Task: estimate the r2SCAN result for Cs₄OTl₂ [R3̄m, #166].
Answer: density 5.46 g/cm^3

Q: What does r2SCAN give for Au₃Ba₂Ge₄Pt [P4̄m2, #115]?
A: The dip position in the reflection spectrum is 620 nm and the minimum reflectance of the dip is 51 %.

Task: estimate the r2SCAN result for CaCo4Zn8 [I4/mmm].
Answer: mean atomic volume 14.1 Å^3/atom

Q: What does r2SCAN+rVV10 give for Ca₅LaTe₆ [C2/m, #12] (remark: metallic, and in good metals electrons carry most of the heat)?
A: The B/G ratio is 1.62, the vl is 4.13 km/s, the vt is 2.40 km/s, the average elastic wave velocity vm is 2.66 km/s, the Debye temp. is 249 K and the minimum lattice thermal conductivity κ_min is 0.49 W/(m·K).